Calculated properties

| compound | space group | theory | result |
|---|---|---|---|
| C9H14Br2N4 | P21/m | r²SCAN+rVV10 shifted to the HSE06 gap | zero-frequency electronic refractive index 1.73; high-frequency dielectric constant ε∞ 3.00; refractive index at a wavelength of 589 nm 1.76; birefringence Δn at long wavelengths 0.109; Δn at 589 nm 0.117; Abbe number (νd) 31 |
| AcGeRuO6 | P-31c | r2SCAN | net spin moment 0.0 μB per atom |